Crystal & Symmetry & System & Theory & Remark & Result \\
\hline
Bi$_3$Cl$_5$O$_{10}$Te$_4$ & C2/m & - & r2SCAN+rVV10 & - & modulus of hydrostatic compression 49.4 GPa \\
GaNi$_{12}$Si$_3$ & P4/mmm & - & DFT (r2SCAN) & metallic, and in good metals electrons carry most of the heat & K/G 2.01; longitudinal sound velocity 6.74 km/s; shear wave velocity 3.68 km/s; mean sound velocity v$_m$ 4.11 km/s; θ$_D$ 557 K; minimum lattice thermal conductivity κ$_{min}$ 1.6 W/(m·K) \\
Sr2ZnSi2O7 & P-421m & Sr vacancy & r2SCAN with HSE06 band edges & further charges may be stable & number of unpaired electrons per defect of charge -1 1; number of unpaired electrons per defect of charge -2 0.00 \\
PuRh$_2$Si$_2$ & I4/mmm & - & DFT (r2SCAN) & - & spectral bandwidth of optical hyperbolicity 0.00 eV; chroma in the L*a*b* color space 8; CIE L* 77; red–green coordinate a* 1; color coordinate b* 8; minimum plasma energy over polarizations 1.80 eV \\
C$_2$CrSc$_2$ & C2/m & - & DFT (r2SCAN) & - & maximum spin moment within an atomic sphere 1.07 μ_B \\
Sb$_4$SnTe$_7$ & P2$_1$/m & - & r2SCAN+rVV10 & - & Bader volume averaged over Sn sites 29.1 Å3; Bader volume averaged over Sb sites 26.9 Å3; Bader volume averaged over Te sites 38.9 Å3 \\
GeSSe$_3$Zr & Cmc2$_1$ & - & hybrid DFT (HSE06) & - & calculated electronic band gap 1.27 eV \\
NbNi$_2$Rh & P4/mmm & - & rSCAN & - & V/N 12.9 Å^3/atom \\
Fe$_4$GdP$_{12}$ & Im-3 & - & DFT (r2SCAN) & - & DOS(E$_F$) 0.29 per eV per atom \\
ordered GaSb$_{0.5}$As$_{0.5}$ & I-42d & - & the Wannier-Mott model (on r2SCAN's masses and permittivity) & - & excitonic binding energy E$_B$ from the Mott–Wannier model 0.002 eV; a$_{exc}$ (Wannier-Mott) 240.7 angstrom \\
GaSr & Cmcm & - & DFT (r2SCAN) & - & real relative permittivity (n² − k²) at 633 nm 0.25; dielectric loss factor ε″ at 633 nm wavelength 11 \\
Pd8Sn2Se & C2/m & - & DFT (r2SCAN) & - & total DOS at the Fermi energy calculated with SOC 0.39 per eV per atom \\
AsPd$_2$Sr$_2$ & C2/m & - & r2SCAN+rVV10 & - & ΔE$_f$ -0.81 eV atom⁻¹ \\
AgAl$_3$As$_2$Te$_2$ & P-4m2 & - & r2SCAN+rVV10 and r2SCAN & - & electron Fröhlich coupling constant 0.301; polaron binding energy for electrons 12 meV; electron-polaron mass m$_{pol}$ 0.42 m_e; average ħω_LO 39 meV \\
Bi$_2$NiY & P4/nmm & - & DFT (r2SCAN) & - & d$_{NN}$(Ni–Bi) 2.64 angstrom; d$_{NN}$(Y–Ni) 3.12 angstrom; d$_{NN}$(Bi–Bi) 3.20 angstrom \\
In$_3$Sc$_3$Se$_8$Zr & R-3m & - & r2SCAN+rVV10 & - & C$_{11}$ 88.0 GPa; C$_{12}$ 21.6 GPa; C$_{13}$ 19.4 GPa; C$_{33}$ 66.2 GPa; C$_{44}$ 24.8 GPa; C$_{14}$ -8.6 GPa \\